Calculated properties

With r2SCAN+rVV10, we obtain for K3PaSn2S6 (potassium protactinium tin sulfide) (#12) an energy above hull of 0.0 meV/atom, a cohesive energy of 4.26 eV/atom, a density of 4.03 g/cm³ and a formation energy with spin-orbit coupling of -1.345 eV/atom.